Crystal  Symmetry  Theory  Unit cell volume (Z = 1) [Å³]
VNbTe2Cl6O2F8  Pm, no. 6  r²SCAN  381.2